trigonal HgReCl6 (space group P-31c) by r2SCAN+rVV10 -> cell volume (16 atoms) 414.4 Å³, volume per atom 25.90 Å³